Li incorporated on the Mg sublattice (LiMg) in Mg2S3Sr [P-3m1, no. 164] was studied in r2SCAN with HSE06 band edges (remark: further charges may be stable), where its (0/-1) charge transition level above the VBM equals 0.49 eV and its (0/-1) charge transition level below the CBM equals 3.05 eV.
N incorporated on the Te sublattice (NTe) in Ga4HgSb4Te [R3m, no. 160] was studied in HSE06, where its (0/-1) charge transition level above the VBM equals 0.02 eV and its (0/-1) charge transition level below the CBM equals 0.55 eV.
A Se monovacancy (VSe) in gamma-InSe (site 3a at 0 0 0.49) was studied in r2SCAN+rVV10 with HSE06 band edges, where its (0/-1) charge transition level above the VBM equals 1.12 eV and its (0/-1) charge transition level below the CBM equals 0.03 eV.
Within HSE06, the N-Al pair (NO–AlGa) in β-Ga2O3 (remark: Al_Ga–N_O(+5) may not be converged; Al_Ga–N_O(+4) has rearranged away from the named sites; the host may rearrange around Al_Ga–N_O(+4); the host may rearrange around Al_Ga–N_O(+5)) is found to have a (+5/+4) charge transition level above the VBM of 0.61 eV and a (+5/+4) charge transition level below the CBM of 3.57 eV.
Within HSE06, Cl on O's site in KNa2O(OH) [I4mm] (site 2a at 0 0 0.36) is found to have a (+1/0) charge transition level above the VBM of 3.80 eV and a (+1/0) charge transition level below the CBM of 0.04 eV.
A Se monovacancy (VSe) in MgPS2Se [C2/m, no. 12] was studied in HSE06, where its (+2/+1) charge transition level above the VBM equals 0.14 eV, its (+2/+1) charge transition level below the CBM equals 3.31 eV, its (+1/0) charge transition level above the VBM equals 0.31 eV and its (+1/0) charge transition level below the CBM equals 3.14 eV.
A S monovacancy (VS) in Al4P6S18 [C2, no. 5] (site 4c at 0.08 0.02 0.76) was studied in HSE06, where its (+1/0) charge transition level above the VBM equals 0.33 eV and its (+1/0) charge transition level below the CBM equals 2.87 eV.
A Bi-on-Se antisite defect (BiSe) in BiSe3Y [P21/m, no. 11] (site 2e at 0.75 0.25 -0.02) was studied in DD-RSH-CAM, where its (+3/0) charge transition level above the VBM equals 0.67 eV, its (+3/0) charge transition level below the CBM equals 1.38 eV, its (0/-1) charge transition level above the VBM equals 0.85 eV and its (0/-1) charge transition level below the CBM equals 1.20 eV.
P incorporated on the Si sublattice (PSi) in BaO3Si [R-3m, no. 166] (site 3b at 0 0 0.5) was studied in DD-RSH-CAM, where its (+1/-1) charge transition level above the VBM equals 5.14 eV and its (+1/-1) charge transition level below the CBM equals 1.74 eV.
The vacancy-N pair (VZn–NO) in GaInO4Zn [P2/m, no. 10] (an ordered alloy) was studied in PBE0 (remark: N_O–v_Zn(+2) can rearrange into a lower defect; the host may rearrange around N_O–v_Zn(+2); the host may rearrange around N_O–v_Zn(+1); N_O–v_Zn can rearrange into a lower defect), where its (+2/+1) charge transition level above the VBM equals 2.31 eV.
Within r2SCAN with HSE06 band edges, Si vacancy in gamma-Si3N4 [Fd-3m] (site 16d at 0.5 0.5 0.5) is found to have a (-3/-4) charge transition level above the VBM of 2.94 eV and a (-3/-4) charge transition level below the CBM of 1.81 eV.
Within r2SCAN with HSE06 band edges, the H interstitial (H_i) in C40 Si2W is found to have a (+1/0) charge transition level above the VBM of 0.44 eV and a (+1/0) charge transition level below the CBM of 0.00 eV.
Within HSE06, a S monovacancy (VS) in ordered ZnSe0.875S0.125 [F-43m, no. 216] is found to have a (+2/0) charge transition level above the VBM of 1.49 eV and a (+2/0) charge transition level below the CBM of 0.97 eV.
Within r2SCAN+rVV10 with HSE06 band edges, N on S's site in AgInTeS [Cc] is found to have a (0/-1) charge transition level above the VBM of 0.04 eV and a (0/-1) charge transition level below the CBM of 1.11 eV.
Hf vacancy in HfSiO4 [I41/amd] was studied in PBE0, where its (0/-2) charge transition level above the VBM equals 2.15 eV.
An O monovacancy (VO) in CuInO8W2 [C2/c, no. 15] (site 8f at 0.13 0.32 0.1) was studied in r2SCAN with HSE06 band edges (remark: further charges may be stable), where its (+2/0) charge transition level above the VBM equals 0.48 eV and its (+2/0) charge transition level below the CBM equals 1.20 eV.